formula; symmetry; functional; ΔE_hull [meV per atom]; cohesive energy [eV per atom]; density of states at the Fermi level [per eV per atom]; Sommerfeld parameter γ from the bare DOS at EF [mJ/(mol K²)]; calculated density [g/cm3]
MgAg2Ga2; C2/m; r2SCAN; 71; 2.66; 0.31; 3.60; 7.17